Simulation summary

* tetragonal ordered In0.75Ga0.25N [I-42m, tetragonal]: GGA-PBEsol K0 146 GPa
* rhombohedral ordered Ga0.8Al0.2P0.4As0.6 [R3m, rhombohedral]: LDA volume per atom 21 A^3/atom
* monoclinic Zr2TiNi3PdAs4 [Pm, monoclinic]: r²SCAN volume per atom 16 A^3/atom
* NiAs2/c-BN (001) stack: r2SCAN with HSE06 band edges (remark: this method failed its lab check) n-type Schottky barrier height 2.93 eV, p-type Schottky barrier height 2.85 eV